Simulation summary

* cesium yttrium beryllium telluride CsYBeTe$_3$ [Cmcm, No. 63]: r2SCAN+rVV10 shear elastic modulus 13 GPa, elastic modulus (E) 34 GPa
* copper gold germanide Cu$_5$Au$_2$Ge [I4/mmm, No. 139]: r2SCAN meta-GGA atomic volume 13.5 A^3/atom